[DFT-r2SCAN] AgAu in Pmma: unit cell volume (4 atoms) = 69.68 Å³